Simulation summary

We ran HSE06 on NaCl-type MgSe and found that its unit cell volume (8 atoms) is 163.5 Å³ and its volume per atom is 20.44 Å³.

When tetragonal Cd₅Se₄Te (space group No. 139) is calculated with r2SCAN, the unit cell volume is 482.3 Å³, the number of atoms in the cell is 20 and the volume per atom is 24.12 Å³.

When orthorhombic Sc₂Ni₄Zn₅ (space group No. 69) is calculated with r2SCAN, the conventional cell volume is 645.5 Å³ and the number of atoms in the cell is 44.

When L21 MgNi₂Sn is calculated with PBE, the cell volume is 236.0 Å³, the number of formula units Z is 4 and the volume per atom is 14.75 Å³.

We ran PBE on Ca2Mg4SbBi3 (space group Cm) and found that its unit cell volume is 604.4 Å³ and its number of atoms in the cell is 20.

We ran r2SCAN on AlB2-type CrB₂ and found that its cell volume (3 atoms) is 23.61 Å³ and its volume per atom is 7.870 Å³.

When cubic PdSbPo (space group No. 198) is calculated with r2SCAN+rVV10, the cell volume V is 298.7 Å³ and the number of atoms in the cell is 12.

When rhombohedral SnHg₃ZnTe₅ (space group No. 160) is calculated with PBE0, the unit cell volume (hexagonal axes) is 1077 Å³ and the number of formula units Z is 3.

When monoclinic RhPt₅Ge₂ (space group No. 8) is calculated with LDA, the unit cell volume (Z = 2) is 232.2 Å³.

We ran r2SCAN on Nb2CBi (space group P-3m1) and found that its volume of the unit cell is 145.8 Å³ and its number of formula units Z is 2.

When trigonal LiBO₂ (space group No. 152) is calculated with r2SCAN, the unit cell volume (Z = 3) is 84.36 Å³ and the volume per atom is 7.030 Å³.

We ran PBEsol on monoclinic PtPdGe₂ (space group No. 4) and found that its unit cell volume is 125.6 Å³ and its number of atoms in the cell is 8.

We ran WC on TaNi2Si2 (space group Fmmm) and found that its volume of the conventional unit cell (20 atoms) is 254.5 Å³.

We ran PBEsol on monoclinic Cs₂BiSbN₂ (space group No. 8) and found that its volume of the conventional unit cell is 433.5 Å³, its number of formula units Z is 2 and its volume per atom is 36.12 Å³.

We ran PET-OMat-S (machine-learned potential) on tetragonal VOsPt₂ (space group No. 123) and found that its unit cell volume (Z = 1) is 58.24 Å³.

When Ag7Ga (space group Fmmm) is calculated with LDA, the conventional cell volume is 508.5 Å³, the number of atoms in the cell is 32 and the volume per atom is 15.89 Å³.

We ran HSE06 on LaNiAl (space group C2/m) and found that its volume of the unit cell (Z = 4) is 250.4 Å³.

When monoclinic Ge₆SiC (space group No. 8) is calculated with r2SCAN, the volume of the conventional unit cell is 307.7 Å³ and the number of atoms in the cell is 16.

When tetragonal Cu₉In₂Ge (space group No. 123) is calculated with r2SCAN+SOC, the unit-cell volume (Z = 1) is 159.8 Å³.

We ran r2SCAN on cubic Ga₃Al (space group No. 221) and found that its volume of the unit cell is 68.27 Å³ and its number of formula units Z is 1.

We ran PET-OMat-S (machine-learned potential) on monoclinic Mg₂CdHgZn₂Te₆ (space group No. 5) and found that its cell volume is 803.2 Å³, its number of atoms in the cell is 24 and its volume per atom is 33.47 Å³.

We ran HISS on orthorhombic Hf₂NbNi₄Ge₄ (space group No. 71) and found that its volume of the unit cell (Z = 2) is 312.8 Å³.

When monoclinic Hf₂Zn₂GeSi (space group No. 12) is calculated with r2SCAN, the volume of the conventional unit cell is 396.2 Å³ and the number of formula units Z is 4.

We ran PBE on SiGe (space group Pmma) and found that its cell volume V is 176.8 Å³ and its number of atoms in the cell is 8.

We ran r2SCAN on La4NiAu (space group P21/m) and found that its volume of the unit cell is 361.4 Å³ and its number of atoms in the cell is 12.

When trigonal CsCaLaI₆ (space group No. 149) is calculated with r2SCAN, the unit-cell volume is 488.6 Å³, the number of atoms in the cell is 9 and the volume per atom is 54.29 Å³.

When tetragonal Nb₅Ge₃ is calculated with r2SCAN, the unit-cell volume (Z = 4) is 533.1 Å³.

We ran r2SCAN+U on olivine-type LiCoAsO₄ and found that its unit cell volume (Z = 4) is 305.8 Å³ and its volume per atom is 10.92 Å³.

We ran r2SCAN on Li2CaNb4O8 (space group P2/m) and found that its conventional cell volume is 163.8 Å³ and its number of formula units Z is 1.

We ran PBEsol on TiVMo2N4 (space group P3m1) and found that its volume of the conventional unit cell is 74.85 Å³, its number of atoms in the cell is 8 and its volume per atom is 9.356 Å³.

When tetragonal In₂PAs (space group No. 122) is calculated with PBE, the conventional cell volume is 447.6 Å³ and the number of atoms in the cell is 16.

When rhombohedral ZnAlAsS (space group No. 160) is calculated with HSE06+D3, the volume of the conventional unit cell (hexagonal axes, Z = 3) is 248.3 Å³.